Computed values

With CHGNet 0.3.0+D3(BJ) (machine-learned potential), we obtain for NbF5 [I4/m, tetragonal] a unit cell volume of 173.4 Å³ and a number of formula units Z of 2.
Calculations on WSSe [R3m] with PBE+D3(BJ) yield a volume of the unit cell (hexagonal axes) of 166.3 Å³, a number of formula units Z of 3 and a volume per atom of 18.48 Å³.
With r2SCAN, we obtain for InGa2P3 [P3m1] a unit cell volume of 132.0 Å³ and a number of formula units Z of 1.
With LDA, we obtain for PtSeO4 [Cmcm, orthorhombic] a conventional cell volume (Z = 4) of 270.5 Å³.
With PET-OMat-S (machine-learned potential), we obtain for antiperovskite Cr3PtN a unit cell volume of 58.28 Å³ and a number of formula units Z of 1.
With PET-OMat-S (machine-learned potential), we obtain for rock-salt PbSe a unit cell volume (Z = 4) of 240.3 Å³ and a volume per atom of 30.04 Å³.
With r2SCAN+rVV10, we obtain for Rb2CrCl4 [P42/mnm, tetragonal] a unit-cell volume of 448.8 Å³ and a number of formula units Z of 2.
Calculations on L12 PdAu3 [Pm-3m, cubic] with WC yield a conventional cell volume of 66.76 Å³ and a number of atoms in the cell of 4.
With r2SCAN, we obtain for olivine-type Mg2GeSe4 a unit cell volume (Z = 4) of 670.3 Å³.
Calculations on HfTiSi [P-62m, hexagonal] with r2SCAN yield a conventional cell volume of 154.0 Å³, a number of formula units Z of 3 and a volume per atom of 17.11 Å³.
Calculations on TlPbI3 [Cmcm, orthorhombic] with r2SCAN yield a unit cell volume (Z = 4) of 845.1 Å³.
Calculations on monoclinic NiP2 with BEEF-vdW yield a unit cell volume of 181.4 Å³ and a number of formula units Z of 4.
With r2SCAN, we obtain for BaPdB2O5 [C2, monoclinic] a unit cell volume of 249.1 Å³, a number of atoms in the cell of 18 and a volume per atom of 13.84 Å³.
Calculations on MgMnO3 [I4/mcm, tetragonal] with PET-OMat-S (machine-learned potential) yield a conventional cell volume (Z = 4) of 198.1 Å³ and a volume per atom of 9.907 Å³.
With SevenNet-0 (machine-learned potential), we obtain for WAu5 [R32, rhombohedral] a conventional cell volume (hexagonal axes) of 319.2 Å³ and a number of atoms in the cell of 18.
With r2SCAN, we obtain for Ba2As [P-3m1, trigonal] a cell volume V of 162.2 Å³ and a number of formula units Z of 1.
With AM05, we obtain for Sc2AlN3 [P-3m1] a volume of the unit cell (Z = 1) of 61.42 Å³.
Calculations on Ge3Sn3N8 [Pm] with vdW-DF-C09 yield a unit cell volume of 204.1 Å³, a number of atoms in the cell of 14 and a volume per atom of 14.58 Å³.
Calculations on ordered Ge0.5Si0.5O2 [C2221, orthorhombic] with PBE yield a cell volume V (24 atoms) of 367.2 Å³.
With r2SCAN, we obtain for Ba3OsO7 [P4/mbm, tetragonal] a volume of the unit cell (Z = 2) of 349.1 Å³.
With SevenNet-l3i5+D3(BJ) (machine-learned potential), we obtain for CBr3F3Ge [C2/m, monoclinic] a unit-cell volume (Z = 4) of 795.0 Å³.
With PBEsol, we obtain for OsB2 [P63/mmc] a volume of the unit cell (Z = 2) of 53.67 Å³ and a volume per atom of 8.945 Å³.
With SCAN, we obtain for BaZn2N2 [P-3m1] a volume of the unit cell (Z = 1) of 73.56 Å³.
Calculations on Na2MnTeO6 [P-31c] with r2SCAN+rVV10 yield a cell volume (Z = 2) of 234.2 Å³.
Calculations on Ru2Ni [Pnma] with MACE-MPA-0 (machine-learned potential) yield a conventional cell volume of 156.5 Å³ and a number of formula units Z of 4.
Calculations on LiAgN2O4 [Cm, monoclinic] with PBE yield a volume of the conventional unit cell of 207.9 Å³, a number of formula units Z of 2 and a volume per atom of 13.00 Å³.
Calculations on Pt7Zn3 [C2/m, monoclinic] with r2SCAN yield a unit cell volume (Z = 2) of 293.8 Å³ and a volume per atom of 14.69 Å³.
Calculations on In3SiO6 [R-3] with r2SCAN yield a cell volume V (hexagonal axes) of 718.8 Å³ and a number of atoms in the cell of 60.
Calculations on RuNbO4 [I-4m2] with MACE-MPA-0 (machine-learned potential) yield a conventional cell volume of 150.8 Å³, a number of atoms in the cell of 12 and a volume per atom of 12.56 Å³.
With HSE06+D3(BJ), we obtain for Ga2Te5 [C2/m, monoclinic] a cell volume V of 410.6 Å³ and a number of atoms in the cell of 14.
Calculations on MoP [P63/mmc, hexagonal] with PBE yield a unit-cell volume (Z = 2) of 58.10 Å³.
With r2SCAN, we obtain for CsCl-type VRu a unit cell volume of 26.62 Å³, a number of atoms in the cell of 2 and a volume per atom of 13.31 Å³.